Calculated properties

NbZn$_{2}$Ga [Cmcm, no. 63] | phonons alone in r2SCAN, at 300 K | r2SCAN electron mean free path at 300 K, including any spin-orbit correction: 13.1 nm | electron-phonon resistivity ρ$_{e}$-ph at T = 300 K: 27.11 μΩ-cm